Calculated properties

We ran rev-vdW-DF2 on trigonal WMo3S4Se2Te2 (space group No. 156) (P3m1 ordered phase, 8% dissimilar pairs) and found that its average volume per atom is 20.3 Å3/atom.